First-principles data

NaV2O4 in C2/m (element: Na) was studied in r2SCAN+U, where its mean binding energy of the Na equals 2.98 eV per atom, its mean voltage for removing all the Na equals 2.98 V, its swelling with the Na, against the emptied crystal equals 22.6 % and its energy above rivals with all the Na removed equals 160 meV per atom.

Within r2SCAN, NASICON Na4V2(PO4)3 (element: Na) is found to have a mean binding energy of the Na of 2.82 eV per atom, a mean voltage for removing all the Na of 2.82 V, a swelling with the Na, against the emptied crystal of 12.7 %, an energy above rivals with all the Na removed of 26 meV per atom and a specific energy as a cathode for Na of 631 Wh/kg.

Within r2SCAN, Na2Mn(SO4)F2 in C2/c (element: Na) is found to have a mean binding energy of the Na of 3.91 eV per atom, a mean voltage for removing all the Na of 3.91 V, a swelling with the Na, against the emptied crystal of 7.9 %, an energy above rivals with all the Na removed of 24 meV per atom and a specific energy as a cathode for Na of 892 Wh/kg.